r2SCAN+rVV10 predicts that Be₂CON₂ (space group Fmm2) has a net magnetic moment per formula unit of 0.00 μB.

r2SCAN+rVV10 gives TiMoNi₄Ag₂ (space group P4̄m2) (remark: another spin order may be lower) a net magnetic moment per formula unit of 4.15 μB.

r2SCAN+U predicts that CaFeV(P₂O₇)₂ (space group P1) has a net magnetic moment per formula unit of 5.00 μB.

PBE+U gives LaGdV2O6 (space group P4/mmm) (remark: not the ground state; doubtful) a net magnetic moment per formula unit of 9.53 μB.

r2SCANh predicts that Mg₁₆Sb₈N₂₃H (space group P1) has a net magnetic moment per formula unit of 0.00 μB.

r2SCAN+U predicts that Rb₂CeNb₂O₇ (space group Cmcm) has a net magnetic moment per formula unit of 0.00 μB.

WC predicts that double perovskite La₂CrFeO₆ (space group R3̄) (remark: not the ground state) has a net magnetic moment per formula unit of 7.62 μB.

r²SCAN gives LaFeGeSi (space group P2₁/m) a net magnetic moment per formula unit of 0.00 μB.

PBEsol predicts that LaGa5Pb (space group P4/nmm) has a net magnetic moment per formula unit of 0.00 μB.

r²SCAN gives La2O2Te (space group P-3m1) a net magnetic moment per formula unit of 0.00 μB.

AM05 predicts that Fe₂Co₃MnNi₂ (space group Pmmm) (remark: another spin order may be lower) has a net magnetic moment per formula unit of 13.86 μB.

BLYP gives PbSrRu₂O₆ (space group Fm3̄m) (remark: another spin order may be lower) a net magnetic moment per formula unit of 3.44 μB.

r²SCAN gives calcium hydride fluoride (space group P6̄2m) a net magnetic moment per formula unit of 0.00 μB.

r²SCAN gives TiNb₂C₂ (space group P3̄m1) a net magnetic moment per formula unit of 0.00 μB.

r²SCAN gives Mn₄Pd₁₅Bi (space group P4/mmm) a net magnetic moment per formula unit of 0.00 μB.

r²SCAN predicts that NaLa2RhO6 (space group P21/c) (remark: the magnetic order is undecided) has a net magnetic moment per formula unit of 2.0 μB.